Crystal  Space group  System  Method  Remark  Result
ordered CdSe0.2S0.8  R3m, no. 160  selenium antisite on the cadmium site (Se_Cd), 3a position (0, 0, 0.8), optimal growth conditions for forming this defect  r2SCAN+rVV10 with HSE06 band edges  further charges may be stable  E_f(q = +2, EF = E_VBM) 1.50 eV; E_f(q = +1, EF = E_VBM) 1.48 eV; E_f(q = 0, EF = E_VBM) 1.82 eV; E_f(q = -1, EF = E_VBM) 3.36 eV; E_f(q = -2, EF = E_VBM) 5.01 eV
ScSbSe3  P21/m, no. 11  nitrogen on the selenium site (N_Se), site 2e, (x, y, z) = (0.78, 0.25, 0.51), μ limit with the lowest defect E_form  r2SCAN+rVV10 with HSE06 band edges  -  E_f(q = 0, EF = E_VBM) 2.03 eV; E_f(q = -1, EF = E_VBM) 2.06 eV
Ag2BaS2  P-3m1, no. 164  vacancy on the sulfur sublattice (V_S), under the most favorable growth conditions for the defect  r2SCAN with HSE06 band edges  further charges may be stable  E_f(q = +2, EF = E_VBM) 0.34 eV; E_f(q = +1, EF = E_VBM) 1.63 eV; E_f(q = 0, EF = E_VBM) 2.32 eV
CsN2H5  Pnma, no. 62  potassium on the cesium site (K_Cs), reservoirs: phases into which the host would decompose  r2SCAN with HSE06 band edges  -  E_f(q = +1, EF = E_VBM) -0.65 eV; E_f(q = 0, EF = E_VBM) 0.23 eV
LaKTe2  R-3m, no. 166  potassium antisite on the lanthanum site (K_La), under the most favorable growth conditions for the defect  r2SCAN+rVV10 with HSE06 band edges  further charges may be stable  E_f(q = -1, EF = E_VBM) 1.99 eV; E_f(q = -2, EF = E_VBM) 2.67 eV
As2Se2S  C2/m, no. 12  cobalt on the arsenic site (Co_As), most favourable growth environment for this defect, position 4i, (x, y, z) = (0.29, 0, 0.87)  r2SCAN+rVV10 with HSE06 band edges  further charges may be stable  E_f(q = -3, EF = E_VBM) 2.76 eV; E_f(q = -4, EF = E_VBM) 3.70 eV
VZn2BiO6  P-1, no. 2  terbium on the bismuth site (Tb_Bi), under the most favorable growth conditions for the defect  r2SCAN with HSE06 band edges  -  E_f(q = +2, EF = E_VBM) 0.29 eV; E_f(q = +1, EF = E_VBM) 0.26 eV; E_f(q = 0, EF = E_VBM) 1.10 eV
aragonite (calcium carbonate)  -  lithium interstitial defect (Li_i), under the most favorable growth conditions for the defect  r2SCAN with HSE06 band edges  -  E_f(q = +1, EF = E_VBM) -2.31 eV